* SrZnSn in #194: PBEsol + SOC root-mean-square Fermi velocity 0.38 ×10⁶ m/s, Fermi-level density of states g(EF) summed over spin 0.20 per eV per atom, EPC constant λ 0.21, electron–phonon transport coupling constant λtr 0.23, energy below which phonons contribute 50% of the transport coupling constant λtr 9.0 meV, energy below which phonons contribute half of the electrical resistivity at 77 K 8.8 meV
* Mg4Ir7As6 in Im-3m: PBEsol + SOC root-mean-square Fermi velocity 0.36 ×10⁶ m/s, Allen–Dynes logarithmically averaged phonon energy 13 meV, α²F(ω)/ω-weighted RMS phonon energy 16 meV, λ⟨(ħω)²⟩ 95 meV², phonon energy at which the cumulative electron-phonon coupling λ(ω) reaches half its total 13 meV, energy of the highest-frequency phonon mode 37 meV
* Zr4GaN2 in #63: r²SCAN root-mean-square Fermi velocity 0.44 ×10⁶ m/s, Allen–Dynes logarithmically averaged phonon energy 23 meV, α²F(ω)/ω-weighted RMS phonon energy 31 meV, λ⟨(ħω)²⟩ 330 meV², phonon energy at which the cumulative electron-phonon coupling λ(ω) reaches half its total 21 meV, energy of the highest-frequency phonon mode 63 meV
* γ-brass Rh2Zn11: r²SCAN root-mean-square Fermi velocity 0.65 ×10⁶ m/s, Allen–Dynes logarithmically averaged phonon energy 12 meV, α²F(ω)/ω-weighted RMS phonon energy 15 meV, λ⟨(ħω)²⟩ 89 meV², phonon energy at which the cumulative electron-phonon coupling λ(ω) reaches half its total 13 meV, energy of the highest-frequency phonon mode 31 meV
* YNiGa5 in P4/mmm: r²SCAN root-mean-square Fermi velocity 0.81 ×10⁶ m/s, Allen–Dynes logarithmically averaged phonon energy 13 meV, α²F(ω)/ω-weighted RMS phonon energy 16 meV, λ⟨(ħω)²⟩ 120 meV², phonon energy at which the cumulative electron-phonon coupling λ(ω) reaches half its total 12 meV, energy of the highest-frequency phonon mode 31 meV
* Sm2Pd2In in P4/mbm: r²SCAN root-mean-square Fermi velocity 0.47 ×10⁶ m/s, Allen–Dynes logarithmically averaged phonon energy 9.3 meV, α²F(ω)/ω-weighted RMS phonon energy 11 meV, λ⟨(ħω)²⟩ 55 meV², phonon energy at which the cumulative electron-phonon coupling λ(ω) reaches half its total 9.5 meV, energy of the highest-frequency phonon mode 19 meV